DFT results

AsP in R-3m | r2SCAN+rVV10 | ΔV_vac across the monolayer 0.47 eV | monolayer thickness excluding van der Waals radii 1.30 Å | lattice strain on going from bulk to free-standing monolayer -3.2 % | center-to-center distance between adjacent layers in the bulk 3.77 Å | closest atomic contact between neighboring layers 2.76 Å
Fe2PtGe in P4/mmm, tetragonal | r²SCAN | unscreened Drude plasma energy 5.79 eV | minimum unscreened plasma energy over polarizations 4.72 eV | energy of the lowest-lying plasmon 17.96 eV | quasi-static Q_LSPR (−ε_1/ε_2) at 633 nm 0.19 | absorptance averaged over the solar spectrum in the opaque limit 40 % | VLT (10 nm film) 31 %
Ca(N3)2 in Fddd | r²SCAN | E_hull 86 meV/atom | cohesive energy (E_coh) 4.60 eV atom⁻¹ | ρ_calc 2.24 g/cc; vs experiment: density 2.2 g/cm³
CdZn5O6 in Pmm2 | mBJ | calculated band gap E_g 2.1 eV